DFT results

[HSE06 + SOC] MgHg2CdTe4 (I-42m), electron carriers: maximum S²σ/τ at 300 K = 1.1 ×10¹⁰ W/(m K² s), maximum S²σ/τ at 600 K = 3.0 ×10¹⁰ W/(m K² s), maximum S²σ/τ at 900 K = 8.1 ×10¹⁰ W/(m K² s)